Computed values

HSE06 hybrid DFT run on triclinic Rb2Ti4H3F21 (P-1) finished: computed band gap = 6.91 eV